First-principles data

## FrGdO2 (P63/mmc)
r2SCAN results
conduction-band density-of-states effective mass: 1.2 m₀
CB effective density of states at 300 K: 3.1e+19 cm⁻³
E(next same-spin CB) − E(lowest CB): 0.00 eV
mh*: 2.6 m₀
mdh*: 2.5 m₀
Nv at 300 K: 1e+20 cm⁻³